[GGA-PBEsol] GeSi3C3Sn (Pmm2): conventional cell volume (8 atoms) = 110.7 Å³